First-principles data

ordered Cs2.5K0.5S [I4/mcm]; PBE; density: 2.45 g/cm³; energy above competing phases: 53 meV/atom; cohesive energy: 2.05 eV/atom; states at Fermi level: 0.09 per eV per atom
MnB4O5N2 [Imm2]; r2SCAN; largest atomic moment: 2.21 μB; magnetisation: 0.00 T
α′-Ag3In [Pm-3m], -1% biaxial strain in the (001) plane; r2SCAN; resistivity times mean free path, ρλ (along c): 9.441 10⁻¹⁶ Ω m²
cubic AlN [F-43m]; PBEsol; shear modulus (Hill average): 120.2 GPa; Young's modulus (Hill average): 300.6 GPa; energy relative to the wurtzite structure: 22.27 meV/atom; Poisson's ratio (Hill average): 0.251; Vickers hardness (empirical estimate): 18.14 GPa [lab value: AlN (P63mc): shear modulus = 127 GPa (typical polycrystalline ceramic, density 3.23 g/cm3), Young's modulus = 345 GPa (bulk value), Poisson's ratio = 0.25 (ceramic, hot-pressed); AlN (wurtzite, P63mc): Knoop hardness = 1200 kgf/mm² (300 K)]